DFT results

* monoclinic CH3NH3SnI3 (Pm): r2SCAN+rVV10 shifted to the HSE06 gap refractive index at 589 nm (along b) 2.95, refractive index at 589 nm (perpendicular to the bc plane) 2.99, refractive index at 589 nm (along c) 3.02
* orthorhombic VP3O9 (P212121): r2SCAN+U shifted to the HSE06 gap refractive index at 589 nm (along a) 1.67, refractive index at 589 nm (along b) 1.69, refractive index at 589 nm (along c) 1.66
* monoclinic MnAs4S7 (C2/m): r2SCAN+rVV10 shifted to the HSE06 gap refractive index at 589 nm (perpendicular to the ab plane) 3.90, refractive index at 589 nm (along b) 5.08, refractive index at 589 nm (along a) 6.38
* monoclinic H3PO4 (P21/c): r2SCAN+rVV10 shifted to the HSE06 gap refractive index at 589 nm (at 42° from c) 1.51, refractive index at 589 nm (along b) 1.52, refractive index at 589 nm (at 47° from a) 1.54 [experiment: refractive index 1.505 (at 589 nm, greatest principal value)]
* monoclinic FeU2S5 (C2/c): r2SCAN shifted to the HSE06 gap refractive index at 589 nm (at 39° from a) 3.69, refractive index at 589 nm (along b) 3.70, refractive index at 589 nm (at 47° from c) 4.55
* monoclinic K2Mn2C12O12·2H2O (P21/c): r2SCAN+rVV10 shifted to the HSE06 gap refractive index at 589 nm (along b) 1.76, refractive index at 589 nm (along c) 1.79, refractive index at 589 nm (perpendicular to the bc plane) 1.83
* monoclinic K3Sm2DyS6 (C2/m): r2SCAN+rVV10 shifted to the HSE06 gap refractive index at 589 nm (perpendicular to the ab plane) 2.18, refractive index at 589 nm (along b) 2.32, refractive index at 589 nm (along a) 2.32
* triclinic Y3TaO7 (P-1): r2SCAN shifted to the HSE06 gap refractive index at 589 nm (at 38° from c) 2.00, refractive index at 589 nm (at 48° from a) 2.01, refractive index at 589 nm (at 30° from b) 2.05
* rhombohedral Y3ScSe6 (R-3): r2SCAN+rVV10 shifted to the HSE06 gap refractive index at 589 nm (across c) 2.74, refractive index at 589 nm (along c) 2.69
* trigonal MgRuCl6 (P-31m): r2SCAN+rVV10 shifted to the HSE06 gap refractive index at 589 nm (across c) 2.00, refractive index at 589 nm (along c) 2.25
* monoclinic VOF2 (P2): r2SCAN+U shifted to the HSE06 gap refractive index at 589 nm (along c) 1.66, refractive index at 589 nm (along b) 1.87, refractive index at 589 nm (along a) 1.91
* monoclinic Ca3Ce2TiAs6 (C2/m): r2SCAN shifted to the HSE06 gap refractive index at 589 nm (along a) 3.14, refractive index at 589 nm (along b) 3.18, refractive index at 589 nm (perpendicular to the ab plane) 3.17
* rhombohedral Bi3SbTe6 (R-3m): r2SCAN+rVV10 shifted to the HSE06 gap refractive index at 589 nm (across c) 6.29, refractive index at 589 nm (along c) 7.68
* orthorhombic CsAuUS3 (Cmcm): r2SCAN+rVV10 shifted to the HSE06 gap refractive index at 589 nm (along a) 2.63, refractive index at 589 nm (along b) 2.26, refractive index at 589 nm (along c) 2.81
* orthorhombic RbTlAu2S2 (Amm2): r2SCAN+rVV10 shifted to the HSE06 gap refractive index at 589 nm (along a) 2.96, refractive index at 589 nm (along b) 2.63, refractive index at 589 nm (along c) 2.78
* tetragonal Rb2SnBr2F4 (I4/mmm): r2SCAN+rVV10 shifted to the HSE06 gap refractive index at 589 nm (across c) 1.60, refractive index at 589 nm (along c) 1.73
* tetragonal Rb2TeI2Br4 (I4/mmm): r2SCAN+rVV10 shifted to the HSE06 gap refractive index at 589 nm (across c) 2.48, refractive index at 589 nm (along c) 3.06
* orthorhombic NbIrS4 (Pmn21): r2SCAN+rVV10 shifted to the HSE06 gap refractive index at 589 nm (along a) 3.26, refractive index at 589 nm (along b) 3.80, refractive index at 589 nm (along c) 3.09
* monoclinic Na2AgUCl8 (P2/m): r2SCAN+U shifted to the HSE06 gap refractive index at 589 nm (along b) 1.58, refractive index at 589 nm (at 19° from c) 1.82, refractive index at 589 nm (at 14° from a) 1.83
* monoclinic Sr3S2Cl2 (C2/m): r2SCAN+rVV10 shifted to the HSE06 gap refractive index at 589 nm (at 45° from c) 1.83, refractive index at 589 nm (at 31° from a) 1.88, refractive index at 589 nm (along b) 1.89
* tetragonal Sm2ReO5 (P4/n): r2SCAN shifted to the HSE06 gap refractive index at 589 nm (across c) 2.36, refractive index at 589 nm (along c) 2.63
* C10H18O4Pb (P-1): r2SCAN+rVV10 shifted to the HSE06 gap refractive index at 589 nm (at 42° from b) 1.67, refractive index at 589 nm (at 50° from c) 1.67, refractive index at 589 nm (at 41° from c) 1.71
* davanite (K2TiSi6O15): r2SCAN shifted to the HSE06 gap refractive index at 589 nm (at 8° from a) 1.62, refractive index at 589 nm (at 43° from b) 1.63, refractive index at 589 nm (at 28° from c) 1.65
* monoclinic CsBiP2S6 (P21): r2SCAN+rVV10 shifted to the HSE06 gap refractive index at 589 nm (at 18° from a) 2.59, refractive index at 589 nm (along b) 2.60, refractive index at 589 nm (at 23° from c) 2.65
* C10H8CaO11Zn (P2/c): r2SCAN+rVV10 shifted to the HSE06 gap refractive index at 589 nm (at 55° from a) 1.63, refractive index at 589 nm (at 30° from c) 1.84, refractive index at 589 nm (along b) 1.89
* orthorhombic LiSrGdTe3 (Cmcm): r2SCAN+rVV10 shifted to the HSE06 gap refractive index at 589 nm (along a) 3.23, refractive index at 589 nm (along b) 3.00, refractive index at 589 nm (along c) 3.01
* triclinic C7H13O8N (P1): r2SCAN+rVV10 shifted to the HSE06 gap refractive index at 589 nm (at 42° from c) 1.55, refractive index at 589 nm (at 24° from b) 1.58, refractive index at 589 nm (at 48° from c) 1.60
* C30H36B2O4 (P-1): r2SCAN+rVV10 shifted to the HSE06 gap refractive index at 589 nm (at 47° from a) 1.57, refractive index at 589 nm (at 39° from c) 1.83, refractive index at 589 nm (at 45° from a) 1.99
* monoclinic K2In2GeO6 (C2/m): r2SCAN shifted to the HSE06 gap refractive index at 589 nm (perpendicular to the ab plane) 1.76, refractive index at 589 nm (along b) 1.85, refractive index at 589 nm (along a) 1.85
* rhombohedral TlAtO3 (R3m): r2SCAN shifted to the HSE06 gap + spin-orbit coupling refractive index at 589 nm (across c) 2.84, refractive index at 589 nm (along c) 2.57
* double perovskite Sm2MgIrO6: r2SCAN shifted to the HSE06 gap refractive index at 589 nm (nearly perpendicular to the ab plane) 1.12, refractive index at 589 nm (along b) 1.19, refractive index at 589 nm (at 8° from a) 1.54
* tetragonal RbCuF3 (I4/mcm): r2SCAN shifted to the HSE06 gap refractive index at 589 nm (across c) 1.63, refractive index at 589 nm (along c) 1.68